Calculated properties

- Cd<sub>4</sub>Hg<sub>4</sub>Se<sub>7</sub>Te [Pmm2]: Stillinger-Weber (force field) unit-cell volume 457.7 Å³, number of atoms in the cell 16, volume per atom 28.61 Å³
- Hf<sub>5</sub>ZrFeAs<sub>2</sub> [Amm2]: r2SCAN unit-cell volume 337.3 Å³, number of formula units Z 2
- IrPtNiSi<sub>3</sub> [R3m]: PET-OMat-S (machine-learned potential) unit-cell volume (hexagonal axes, 18 atoms) 272.9 Å³, volume per atom 15.16 Å³
- LaYInGa [F-43m]: PBEsol unit-cell volume 411.8 Å³, number of atoms in the cell 16, volume per atom 25.74 Å³
- Ba<sub>2</sub>MgS<sub>2</sub>Br<sub>2</sub> [I4/mmm]: HSE06 unit-cell volume (Z = 2) 410.4 Å³, volume per atom 29.32 Å³
- quartz-type AlAsO<sub>4</sub>: r2SCAN+rVV10 unit-cell volume 239.8 Å³, number of formula units Z 3
- Cs<sub>2</sub>EuO<sub>2</sub> [P-1]: r2SCAN unit-cell volume (20 atoms) 599.8 Å³
- Ta<sub>3</sub>VNb<sub>2</sub>Ru<sub>2</sub> [Fmmm]: PET-OMAD-S (machine-learned potential) unit-cell volume (Z = 4) 507.6 Å³
- antifluorite Rb2Se [Fm-3m]: r2SCAN+D3(BJ)-ATM unit-cell volume (Z = 4) 510.6 Å³
- BaLa<sub>2</sub>Te<sub>4</sub> [Fd-3m]: HSE06 unit-cell volume (56 atoms) 2600 Å³, volume per atom 46.42 Å³
- Cs<sub>3</sub>Pb<sub>2</sub>F<sub>7</sub> [Cmc2<sub>1</sub>]: r2SCAN unit-cell volume 1133 Å³, number of atoms in the cell 48, volume per atom 23.60 Å³
- PbGe<sub>3</sub> [P-4m2]: PBEsol unit-cell volume 107.8 Å³, number of formula units Z 1, volume per atom 26.96 Å³